Computed values

Formula, Symmetry, System, observed, Functional, Remark, Result
MgScCu4, F-43m, -, -, HISS, -, lowest q = 0 optical phonon frequency ν_opt (minus sign if imaginary) 108.2 cm^-1
Cr2V2OF6, "Fd-3m, no. 227", -, -, r²SCAN+U, -, number of electrons in occupied 3d states per Cr atom 4.4; centroid of the occupied Cr 3d PDOS (E_VBM = 0) -1.64 eV; number of electrons in occupied 3d states per V atom 3.4; centroid of the occupied V 3d PDOS (E_VBM = 0) -1.16 eV; number of electrons in occupied 2p states per O atom 5.1; centroid of the occupied O 2p PDOS (E_VBM = 0) -3.68 eV
Zr2WO4(PO4)2, "Pbcn, no. 60", Co at the Zr position, -, HSE06, further charges may be stable, (0/+1) level relative to the valence band maximum 0.52 eV; (0/+1) level's depth below the conduction band minimum 4.75 eV; (−1/0) level relative to the valence band maximum 0.76 eV; (−1/0) level's depth below the conduction band minimum 4.52 eV; (−2/−1) level relative to the valence band maximum 2.92 eV; (−2/−1) level's depth below the conduction band minimum 2.36 eV
Rb4PuO4, "C2/m, no. 12", -, -, r²SCAN+rVV10, -, average volume per atom 27.7 Å^3/atom
Sr2InSn3, "Cm, no. 8", -, -, r2SCAN, -, electronic DOS at the Fermi energy 0.44 per eV per atom
BeZn3Te4, "P-4m2, no. 115", +1.2% (100) biaxial strain, -, r2SCAN, -, static dielectric constant κ 10.2
MoTaCN, P31m, -, -, PET-OMat-S (machine-learned potential), -, G_Hill 149.8 GPa; Hill Young's modulus E_H 384.6 GPa; elastic tensor component C11 466.1 GPa; elastic tensor component C12 237.2 GPa; elastic tensor component C13 159.6 GPa; elastic tensor component C33 628.7 GPa
NiPtF6, P-31c, -, "NiPtF6 (LiSbF6 type, R-3): Curie-Weiss temperature 4 K; NiPtF6 (R-3): Curie temperature 8 K", r²SCAN+U, -, Curie temperature 9.7 K; mean-field ordering temperature 11 K; θ_CW 11 K; magnon bandwidth W 4.9 meV; spin-wave exchange stiffness D 19 meV Å²; exchange stiffness A 0.16 pJ/m
Sc2Pt4Zn3, "C2/m, no. 12", -, -, r2SCAN, -, lattice parameter a 8.593 angstrom; b-axis length 4.100 angstrom; unit cell dimension c 8.280 angstrom; D_calc 12.62 g/cm3; nearest-neighbor distance averaged over all atoms 2.666 angstrom; β angle of the conventional unit cell 105.9 deg
Al(111) (Fm-3m) covered by Ti(0001) (P63/mmc), -, -, -, r²SCAN+rVV10, -, W_sep 3.63 J/m2; minimum interfacial distance 2.59 angstrom; work function difference (Ti minus Al) 0.56 eV
Lu2Ge2O7, "C2/m, no. 12", -, -, HSE06, -, computed band gap 5.71 eV
RhIrO4, "I41md, no. 109", -, -, r2SCAN, -, elastic shear modulus 106 GPa; Young's modulus 283 GPa; Poisson's ratio 0.33; D_calc 9.47 g/cm3; bulk modulus B 275 GPa; A^U 3.0
Ni7Sn8, P2/m, -, -, r2SCAN, -, average volume per atom 17.0 Å^3/atom
Hf2ZnN, Cmcm, (150) surface, -, r2SCAN, -, WF 3.56 eV
chalcopyrite ZnSiN2, -, +1% (110) biaxial strain, "ZnSiN2 (Pna21): refractive index 2.179 (film, at 676.4 nm, in the basal plane, TE min guided mode, assumed to be n_x)", GAM, -, average high-frequency dielectric constant 4.880; zero-frequency electronic refractive index (directional average) 2.209
amorphous Si57Al16Mg16Sr11 oxide, -, -, -, r²SCAN+rVV10, a learned potential made the glass; this method failed its lab check; its conductivities tend to be low, AF thermal conductivity at 300 K 0.899 W/mK; α(300 K) 0.460 mm²/s
CaIn2SiO6, Cc, -2.4% biaxial strain in the (001) plane, -, r2SCAN, -, computed band gap 2.88 eV
Ca2Rh5InAs2, "P4/mbm, no. 127", -, -, r2SCAN, -, ΔH_f -0.71 eV/atom
NaCdVO4, Cmcm, electrons, -, r²SCAN with spin–orbit coupling, -, thermoelectric power (TEP) at 600 K with doping of 1e+18 per cubic centimetre -814 uV/K; thermoelectric power (TEP) at 600 K with doping of 1e+19 per cubic centimetre -616 uV/K; thermoelectric power (TEP) at 600 K with doping of 1e+20 per cubic centimetre -419 uV/K; thermoelectric power (TEP) at 600 K with doping of 1e+21 per cubic centimetre -230 uV/K
Nb2SnVS8, "Pmm2, no. 25", -, -, r²SCAN+D3(BJ), -, average volume per atom 20.1 Å^3/atom
Th2Rh2Ga, "Immm, no. 71", -, -, r2SCAN, -, bulk modulus K 125 GPa
Zr2Pt2GaSb, I-42d, Sn on Sb's site, -, HSE06, -, (−1/0) level relative to the valence band maximum 0.04 eV; (−1/0) level's depth below the conduction band minimum 1.36 eV
NiAlCrO4, "P41, no. 76", at 300 kelvin, -, r²SCAN+U, -, lattice thermal conductivity 9.2 W/mK; lattice thermal conductivity κ_pure of isotopically pure material 9.3 W/mK; lattice thermal conductivity of a polycrystal with 100 nm grains 6.4 W/mK; phonon thermal diffusivity D_ph 3.1 mm²/s; volumetric heat capacity at constant volume 2.95 MJ/(m³ K); heat-capacity-weighted anharmonic linewidth (% of frequency) 0.96
(20-1)-oriented Ca2Cu2Al3 surface, "C2/m, no. 12", half a plane of Ca termination above Al, -, r2SCAN, -, surface energy σ 0.98 J/m2